DFT results

At the HSE06 hybrid DFT level, orthorhombic V2O5 (Pmmn, no. 59) shows a volume of the unit cell of 193.5 Å³ and a number of atoms in the cell of 14.

At the MACE-MPA-0 (machine-learned potential) level, orthorhombic Na2La2Sb2O (Imm2, no. 44) shows a volume of the unit cell of 384.9 Å³ and a number of atoms in the cell of 14.

According to WC, hexagonal close-packed Mg has a volume of the unit cell of 45.06 Å³ and a number of atoms in the cell of 2.

According to r2SCAN meta-GGA, hexagonal CaPdP (P-6m2, no. 187) has a unit-cell volume (9 atoms) of 178.6 Å³.

At the PET-OMAD-S (machine-learned potential) level, orthorhombic In3Al2As5 (Imm2, no. 44) shows a cell volume V of 518.8 Å³ and a number of formula units Z of 2.

According to PET-MAD-S 1.6 (machine-learned potential), β-CsPbI3 has a unit cell volume of 492.2 Å³ and a number of atoms in the cell of 10.

At the r2SCAN+rVV10 level, orthorhombic CsDyCdSe3 (Cmcm, no. 63) shows a cell volume V of 741.8 Å³ and a number of atoms in the cell of 24.

At the DFT (PBE) level, RhCo (P-6m2) shows a unit cell volume of 25.83 Å³ and a number of atoms in the cell of 2.

At the DFT (PBEsol) level, SrCaIr2Fe2Sn4 (C222) (remark: not the ground state) shows a unit-cell volume (20 atoms) of 424.4 Å³.

According to DFT (PBEsol), tetragonal Sr2RhCoSi2 (P-4m2, no. 115) has a cell volume V (Z = 1) of 136.4 Å³ and a volume per atom of 22.73 Å³.

At the r2SCAN meta-GGA level, trigonal Al2CS (P-3m1, no. 164) shows a conventional cell volume (8 atoms) of 127.0 Å³ and a volume per atom of 15.88 Å³.

At the DFT (PBEsol) level, tetragonal K2CuO2 (I4/mmm, no. 139) shows a unit cell volume of 192.6 Å³ and a number of atoms in the cell of 10.

According to r2SCAN meta-GGA, monoclinic Nd(OH)2Cl (P21/m, no. 11) has a unit-cell volume of 152.5 Å³ and a number of atoms in the cell of 12.

According to DFT (PBE), hexagonal LiB9 (P63/mmc, no. 194) has a unit cell volume (Z = 2) of 149.0 Å³ and a volume per atom of 7.450 Å³.

According to r2SCAN+rVV10, orthorhombic CuBi (Pmma, no. 51) has a unit-cell volume of 173.3 Å³, a number of atoms in the cell of 8 and a volume per atom of 21.66 Å³.

According to r2SCAN+rVV10, monoclinic In3AsSe3 (Cm, no. 8) has a unit-cell volume of 398.7 Å³ and a number of formula units Z of 2.